First-principles data

Formula, Symmetry, Method, Remark, ΔHf [eV per atom]
V₂CrN, "P6₃/mmc, hexagonal", RPA@PBEsol, doubtful: it includes the strain energy of another functional's geometry, -0.5
ThSi2-type YSi2, I41/amd, PBEsol, -, -0.6
LaMg₂Au₂Sn₂, "R3̄m, rhombohedral", r²SCAN, -, -0.6
RbFeHfS3, P-1, r²SCAN, -, -1.4